Ba2 K1 O5 Pa1 [Immm] / DFT (r2SCAN) / volume 20.1 Å³/atom
As1 Cd2 Na2 P1 [P-4m2] / hybrid DFT (HSE06) / calculated band gap 0.54 eV